Task: estimate the r2SCAN+rVV10 result for K₃SmDy₂S₆ (space group C2/m).
Answer: volume of the conventional unit cell (24 atoms) 619.0 Å³

Task: estimate the MEAM (force field) result for MnFeNi (space group P3m1).
Answer: volume of the conventional unit cell (Z = 1) 35.24 Å³ and volume per atom 11.75 Å³

Q: What does HSE06 give for Rb2CuSb (space group Cmcm)?
A: The volume of the conventional unit cell (Z = 4) is 590.9 Å³.

Task: estimate the r2SCAN result for RuCu₃Si₃ (space group R3).
Answer: volume of the conventional unit cell (hexagonal axes) 279.7 Å³ and number of atoms in the cell 21

Q: What does MACE-MPA-0 (machine-learned potential) give for NbNiPt (space group Pma2)?
A: The volume of the conventional unit cell is 177.9 Å³, the number of atoms in the cell is 12 and the volume per atom is 14.82 Å³.

Q: What does HSE12 give for Rh₂Ga₂Sn (space group P-3m1)?
A: The volume of the conventional unit cell is 83.48 Å³, the number of atoms in the cell is 5 and the volume per atom is 16.70 Å³.

Q: What does LDA give for MnZnS₂ (space group P-4m2)?
A: The volume of the conventional unit cell (Z = 1) is 70.80 Å³.

Task: estimate the PBEsol result for NaAuO (space group Cmme).
Answer: volume of the conventional unit cell 221.8 Å³ and number of atoms in the cell 12

Q: What does rev-vdW-DF2 give for GeBi4Te7 (space group P-3m1)?
A: The volume of the conventional unit cell (12 atoms) is 400.2 Å³.

Task: estimate the r2SCAN result for Sn₆N₆TeS₂ (space group P-31m).
Answer: volume of the conventional unit cell 238.1 Å³ and number of atoms in the cell 15

Q: What does BLYP give for AlNbO4 (space group F-43m)?
A: The volume of the conventional unit cell (Z = 4) is 590.0 Å³ and the volume per atom is 24.58 Å³.

Q: What does r2SCANh give for Na₄FeO₄ (space group C2/c)?
A: The volume of the conventional unit cell is 488.5 Å³, the number of formula units Z is 4 and the volume per atom is 13.57 Å³.

Task: estimate the r2SCAN result for PbTiN₂ (space group P-6m2).
Answer: volume of the conventional unit cell (4 atoms) 60.58 Å³

Task: estimate the HSE06 result for LuScN2 (space group P4/mmm).
Answer: volume of the conventional unit cell (4 atoms) 49.68 Å³ and volume per atom 12.42 Å³

Q: What does r2SCAN give for SrPt₂Ge₂ (space group P4/nmm)?
A: The volume of the conventional unit cell is 196.9 Å³ and the number of atoms in the cell is 10.

Q: What does rev-vdW-DF2 give for kesterite Cu₂CdGeS₄?
A: The volume of the conventional unit cell (Z = 2) is 327.8 Å³ and the volume per atom is 20.49 Å³.

Q: What does r2SCAN+rVV10 give for Y3SbTe6 (space group C2/m)?
A: The volume of the conventional unit cell (20 atoms) is 694.0 Å³.

Q: What does PBE give for CdZn₂Se₃ (space group Cc)?
A: The volume of the conventional unit cell (24 atoms) is 612.1 Å³.

Q: What does PBE give for Ta4Co7Si6 (space group Im-3m)?
A: The volume of the conventional unit cell is 434.2 Å³ and the number of atoms in the cell is 34.

Task: estimate the r2SCAN result for YAgZrS₄ (space group Imma).
Answer: volume of the conventional unit cell (28 atoms) 662.5 Å³

Q: What does r2SCAN give for Ti₂SiGe (space group Pmc2₁)?
A: The volume of the conventional unit cell is 122.8 Å³, the number of formula units Z is 2 and the volume per atom is 15.35 Å³.

Task: estimate the PBE+D4 result for RbAgO (space group I4/mmm).
Answer: volume of the conventional unit cell (Z = 8) 598.8 Å³

Q: What does r2SCAN+U give for Fe5O4F8 (space group Cmmm)?
A: The volume of the conventional unit cell is 384.5 Å³ and the number of formula units Z is 2.

Task: estimate the r2SCAN result for LiCe₂AgO₂Te₂ (space group P-4m2).
Answer: volume of the conventional unit cell (Z = 1) 172.4 Å³